DFT results

| formula | space group | method | remark | result |
|---|---|---|---|---|
| Fe2TiO5 | Cmcm | r2SCAN | - | volume of the unit cell (32 atoms) 362.9 Å³ |
| Co2Ni3 | C2/m, no. 12 | EAM (force field) | - | volume of the unit cell 110.0 Å³; number of atoms in the cell 10 |
| Mg4SeSTe2 | P1, no. 1 | HSE06 | - | volume of the unit cell 458.8 Å³; number of formula units Z 2; volume per atom 28.68 Å³ |
| RhW7S16 | P1, no. 1 | HSE06+D3 | - | volume of the unit cell (24 atoms) 407.3 Å³ |
| Cr5Ge3 | I4/mcm, no. 140 | revPBE+D3 | - | volume of the unit cell 392.3 Å³; number of formula units Z 4 |
| LaNbO4 | P-4m2, no. 115 | PBEsol | - | volume of the unit cell (Z = 1) 74.07 Å³ |
| BaGd2PdO5 | P4/mbm, no. 127 | r2SCAN | - | volume of the unit cell (18 atoms) 256.9 Å³; volume per atom 14.27 Å³ |
| Ta2Ge | I4/mmm, no. 139 | PET-MAD-S 1.6 (machine-learned potential) | - | volume of the unit cell 102.9 Å³; number of formula units Z 2; volume per atom 17.16 Å³ |
| SnInBiSe | P3m1, no. 156 | optB86b-vdW | - | volume of the unit cell 132.6 Å³; number of atoms in the cell 4 |
| AgHg2InSe4 | I-4, no. 82 | r2SCAN+rVV10 | - | volume of the unit cell 452.5 Å³; number of formula units Z 2; volume per atom 28.28 Å³ |
| YScCTe | P63mc, no. 186 | LDA | - | volume of the unit cell 151.9 Å³; number of formula units Z 2; volume per atom 18.99 Å³ |
| Tl3LuO4 | P3m1, no. 156 | HSE06+D3 | - | volume of the unit cell (8 atoms) 130.1 Å³ |
| BaPdSi2Ge | Fmm2, no. 42 | BLYP | - | volume of the unit cell 454.6 Å³; number of formula units Z 4 |
| Mn3HgS4 | Pmm2 | HSE06 | not the ground state | volume of the unit cell (Z = 1) 188.4 Å³ |
| Hf3Ti2In3 | Immm, no. 71 | PBEsol | - | volume of the unit cell 317.7 Å³; number of atoms in the cell 16 |
| tetradymite-type Te2Bi2Se | R-3m, no. 166 | rev-vdW-DF2 | - | volume of the unit cell (hexagonal axes) 491.6 Å³; number of atoms in the cell 15 |
| YScAlN3 | P3m1, no. 156 | PBE | - | volume of the unit cell 69.33 Å³; number of formula units Z 1 |
| In2Al3N5 | I-4m2, no. 119 | LDA | - | volume of the unit cell 240.7 Å³; number of formula units Z 2; volume per atom 12.03 Å³ |
| InYGa | P-62m, no. 189 | r2SCAN | - | volume of the unit cell (9 atoms) 206.2 Å³ |
| In6N2P3As | Cm, no. 8 | r2SCAN | - | volume of the unit cell 534.8 Å³; number of atoms in the cell 24; volume per atom 22.28 Å³ |
| LaAg2Pt3 | Cmmm, no. 65 | r2SCAN+SOC | - | volume of the unit cell (12 atoms) 234.6 Å³ |
| IrO2F | C2/c | r2SCAN | - | volume of the unit cell 179.7 Å³; number of atoms in the cell 16 |
| ordered PbS0.25Te0.5Se0.25 | I4/mmm, no. 139 | r2SCAN | - | volume of the unit cell 1013 Å³; number of atoms in the cell 32 |
| FeIr3 | Pm-3m, no. 221 | SevenNet-l3i5 (machine-learned potential) | - | volume of the unit cell (4 atoms) 55.25 Å³ |
| CdSn2O5 | Cmcm | HSE06 | - | volume of the unit cell 447.7 Å³; number of atoms in the cell 32 |
| TlBiSe2 | R-3m, no. 166 | PET-OMAD-S (machine-learned potential) | - | volume of the unit cell (hexagonal axes, Z = 3) 343.4 Å³ |
| KNaSrCaBr6 | R3 | HSE06 | - | volume of the unit cell (hexagonal axes) 1066 Å³; number of formula units Z 3 |
| Sr2Zn3Si | Fmmm, no. 69 | r2SCAN+rVV10 | - | volume of the unit cell (48 atoms) 1154 Å³; volume per atom 24.05 Å³ |
| ZnSe6 | C2, no. 5 | r2SCAN+rVV10 | - | volume of the unit cell 340.6 Å³; number of atoms in the cell 14; volume per atom 24.33 Å³ |
| Cu3NiO5 | P-1, no. 2 | r2SCAN+U | - | volume of the unit cell (18 atoms) 182.0 Å³; volume per atom 10.11 Å³ |
| ZrTa2Ga4 | I4/mmm, no. 139 | r2SCAN | - | volume of the unit cell (Z = 2) 237.0 Å³ |
| NaLi3SiO4 | P42, no. 77 | r2SCAN | - | volume of the unit cell 366.1 Å³; number of formula units Z 4 |